Calculated properties

Within r²SCAN+rVV10, monoclinic MgMnTe4 [P2_1/c, no. 14] is found to have a total magnetic moment per formula unit of 0.00 μB.
tetragonal V3SbH4 [P4/mmm, no. 123] was studied in r2SCAN, where its total magnetic moment per formula unit equals 3.1 μB.
trigonal Rb3Ag2CrF9 [P-3m1, no. 164] was studied in r²SCAN+U, where its total magnetic moment per formula unit equals 4.00 μB.
Within r²SCAN+rVV10, monoclinic BiAl3Te6 [C2, no. 5] is found to have a total magnetic moment per formula unit of 0.00 μB.
rhombohedral Ru3Ni2 [R-3m, no. 166] was studied in LDA (remark: another spin order may be lower), where its total magnetic moment per formula unit equals 0.61 μB.
Within HSE06, Co3Sn2AgIn2 [R3m] (remark: doubtful: the cell isn't fully relaxed; another spin order may be lower) is found to have a total magnetic moment per formula unit of 5.79 μB.
cubic YMgCo4 [F-43m, no. 216] was studied in r2SCAN, where its total magnetic moment per formula unit equals 5.57 μB.
orthorhombic K2NiAs2 [Cmcm, no. 63] was studied in r²SCAN+rVV10, where its total magnetic moment per formula unit equals 0.00 μB.
Within r2SCAN, Ca2Zn15Ga2 [R-3m] is found to have a total magnetic moment per formula unit of 0.00 μB.
PuTl3 [Pm-3m] was studied in LDA (VWN), where its total magnetic moment per formula unit equals 0.00 μB.
Within PBEsol, cubic Cs2VPbCl6 [Fm-3m, no. 225] (remark: other calculations of this phase find no net moment) is found to have a total magnetic moment per formula unit of 3.0 μB.
hexagonal CaMnCo10 [P6/mmm, no. 191] was studied in PBE (remark: another spin order may be lower), where its total magnetic moment per formula unit equals 20.89 μB.
Within rev-vdW-DF2, α-silver(II) fluoride [Pbca, no. 61] is found to have a total magnetic moment per formula unit of 0.00 μB.
Within r²SCAN+rVV10, tetragonal RbScF4 [P4/mmm, no. 123] is found to have a total magnetic moment per formula unit of 0.00 μB.
Within r2SCAN, monoclinic VCrSi4 [P2, no. 3] is found to have a total magnetic moment per formula unit of 0.94 μB.
Within r2SCAN, hexagonal NbPtBe [P-62m, no. 189] is found to have a total magnetic moment per formula unit of 0.00 μB.
Within r2SCAN, cubic CuGaAl4O8 [F-43m, no. 216] is found to have a total magnetic moment per formula unit of 0.00 μB.
TaSiO4 [P-1] was studied in r2SCAN, where its total magnetic moment per formula unit equals 0.00 μB.
monoclinic In3GaN4 [Cm, no. 8] was studied in r²SCAN+rVV10, where its total magnetic moment per formula unit equals 0.00 μB.
rhombohedral Mn3FeGe4 [R3, no. 146] was studied in PBE, where its total magnetic moment per formula unit equals 7.16 μB.
Within BEEF-vdW, double perovskite MgNd2TiO6 (remark: other calculations of this phase find no net moment) is found to have a total magnetic moment per formula unit of 6.0 μB.
Within r2SCAN, hexagonal Sc8Pt24B [P6_3mc, no. 186] is found to have a total magnetic moment per formula unit of 0.00 μB.
Within r2SCAN, Pt3SnO8 [P2/m] is found to have a total magnetic moment per formula unit of 0.00 μB.
Within r2SCAN, γ-indium monoselenide [R3m, no. 160] is found to have a total magnetic moment per formula unit of 0.00 μB.
Ba2PbTiO6 [R-3m] was studied in r2SCAN, where its total magnetic moment per formula unit equals 0.00 μB.
Within r2SCAN, trigonal GaGeO3 [P-31m, no. 162] is found to have a total magnetic moment per formula unit of 0.00 μB.
Within r2SCAN, orthorhombic MoIr2 [Immm, no. 71] is found to have a total magnetic moment per formula unit of 0.00 μB.
rhombohedral Hg2CdO2 [R-3m, no. 166] was studied in r2SCAN, where its total magnetic moment per formula unit equals 0.00 μB.
orthorhombic BaHf5Sn3 [Immm, no. 71] was studied in r2SCAN, where its total magnetic moment per formula unit equals 0.00 μB.
Within r2SCAN, monoclinic Zn2BeSe3 [Cc, no. 9] is found to have a total magnetic moment per formula unit of 0.00 μB.
Within r²SCAN+U, natrochalcite-type NaNi2Mo2O10H3 is found to have a total magnetic moment per formula unit of 0.00 μB.
Within r²SCAN+D4, orthorhombic LaNi12B6 [Cmc2_1, no. 36] is found to have a total magnetic moment per formula unit of 0.00 μB.